{"formula": "Ti₃CuZn₂", "sg": "P4/mmm, no. 123", "xc": "r²SCAN+rVV10", "unit cell volume [Å³]": 88.92, "number of formula units Z": 1}
{"formula": "Zr₂MoN₃", "sg": "Immm, no. 71", "xc": "DFT-PBEsol", "unit cell volume (Z = 2) [Å³]": 133.8, "volume per atom [Å³]": 11.15}
{"formula": "Ba2CrPuO6", "sg": "Fm-3m", "xc": "r²SCAN+U", "unit cell volume [Å³]": 569.2, "number of atoms in the cell": 40}
{"formula": "GaAlP₂", "sg": "C2/m, no. 12", "xc": "DFT-r2SCAN", "conventional cell volume [Å³]": 331.6, "number of atoms in the cell": 16, "volume per atom [Å³]": 20.73}